First-principles data

Compound; Space group; Case; Theory; Remark; Result
Be₂GeCl₆; C2/c, monoclinic; -; DFT (r2SCAN); -; "effective hole mass along a direction tilted 10° from the normal to the b–c plane 1.0 m_e; effective hole mass parallel to b 2.9 m_e; hole effective mass at 10° from the c axis 5.8 m_e"
TiV2S4; C2/m; -; hybrid DFT (HSE06); -; theoretical smallest direct band-gap energy E_g,dir 0.88 eV
MgIn₂Sn₃; Cmmm, orthorhombic; -; DFT (r2SCAN); -; "magnitude of the In quadrupole coupling constant 168 MHz; In NQR frequency ν_NQR (highest line) 27.9 MHz"
CaPH; P2₁/m, monoclinic; -; DFT (r2SCAN); -; "effective mass of electrons at an angle of 6° to the normal of the ab plane 0.26 m_e; b-axis electron effective mass 0.54 m_e; electron effective mass m_e* at 6° from a 0.73 m_e"
YTi₄N₄; I4/m, tetragonal; -; DFT (r2SCAN); -; bulk modulus K 212 GPa
BaSm₂PtO₅; P4/mbm, tetragonal; calculated at 300 K; DFT (r2SCAN); -; "cubic anharmonic force as a percentage of the harmonic force at classical thermal displacements 16; % of heat-carrying phonon scattering from 4ph processes 10; tunnelling contribution as a percentage of thermal conductivity 14"
Cd₆TiO₈; Fm3̄m, cubic; -; DFT-PBEsol; doubtful: the gap is so narrow that the bands may be inverted; hole effective mass (harmonic mean over directions) 0.841 m_e
YAlN₂; P3m1, trigonal; uniaxially strained by -1.5% along [11̄00]; PBEsol on HSE06 bands + SOC; -; "isotropically averaged electron mobility μ_e at room temperature 381.6 cm2/V·s; longitudinal electron mobility (parallel to stress, 300 K) 413.1 cm2/V·s; average electron mobility perpendicular to the stress at room temperature 365.9 cm2/V·s; orientation-averaged mobility of holes at room temperature 13.72 cm2/V·s; hole mobility along the stress direction at room temperature 16.86 cm2/V·s; average μ_h normal to the stress axis at room temperature 12.14 cm2/V·s"
TlPdUSe₃; Cmcm, orthorhombic; -; hybrid DFT (HSE06); -; theoretical electronic band gap 0.57 eV
In₇Al; Fm3̄m, cubic; -; DFT (r2SCAN); -; "unscreened free-electron (Drude) plasma energy 10.72 eV; first (lowest) plasmon energy 11.32 eV; −ε_1/ε_2 at 633 nm 3.0; percentage of solar radiation absorbed by an opaque slab 9 %; visible light transmittance of a 10 nm film 13 %; ⟨ε_2^inter⟩ (800–2500 nm) 37"
P63/mmc Ti2AlN(0001) on Pnma BaCO3(100); -; -; r2SCAN+rVV10; this method failed a lab check: work of separation; work of separation per unit area 1.55 J/m^2
Nb₂Ni₂Zn₃; C2/m, monoclinic; uniaxially strained by -2% along [010]; DFT (r2SCAN); -; "a-axis length 8.724 Å; unit-cell parameter b 3.849 Å; cell length c 6.262 Å; D_calc 8.486 g/cm^3; average distance from each atom to its closest neighbor 2.446 Å; distance from nickel to the closest atom in its first coordination shell 2.404 Å"